Calculated properties

formula  symmetry  method  remark  result
Mg2B24C  P-4n2, tetragonal  DFT (r2SCAN)  signs depend on the cell's orientation  second-harmonic generation coefficient d31 5.39 pm/V
CsCaCO3F  P-62m, hexagonal  DFT (r2SCAN)  signs depend on the cell's orientation  second-harmonic generation coefficient d11 1.36 pm/V
strontium tetraborate  Pmn21, orthorhombic  DFT (r2SCAN)  signs depend on the cell's orientation  second-harmonic generation coefficient d33 -1.59 pm/V; second-harmonic generation coefficient d31 0.90 pm/V; second-harmonic generation coefficient d32 0.63 pm/V
BaK4Si3O9  Ama2, orthorhombic  DFT (r2SCAN)  signs depend on the cell's orientation  second-harmonic generation coefficient d33 -0.61 pm/V; second-harmonic generation coefficient d31 0.21 pm/V; second-harmonic generation coefficient d32 0.07 pm/V
Mg2CaSr3Ba2Si4O16  P3m1, trigonal  DFT (r2SCAN)  signs depend on the cell's orientation  second-harmonic generation coefficient d22 -0.07 pm/V; second-harmonic generation coefficient d31 -0.05 pm/V; second-harmonic generation coefficient d33 -0.04 pm/V
Nb3Sb3O13  Cm, monoclinic  DFT (r2SCAN)  signs depend on the cell's orientation  second-harmonic generation coefficient d11 6.33 pm/V; second-harmonic generation coefficient d13 4.85 pm/V; second-harmonic generation coefficient d12 4.23 pm/V; second-harmonic generation coefficient d33 -3.12 pm/V; second-harmonic generation coefficient d32 -1.77 pm/V; second-harmonic generation coefficient d31 1.55 pm/V